Computed values

formula, space group, functional, energy above the ground-state hull [meV atom⁻¹], E_coh [eV per atom], density ρ [g cm⁻³], formation energy with SOC [eV per atom]
Rb3La2UTe6, C2/m, r2SCAN+rVV10, 0.0, 4.24, 5.32, -1.560
monoclinic SnCuLaSe3, P2_1/m, r2SCAN+rVV10, 76, 4.45, 5.96, -1.128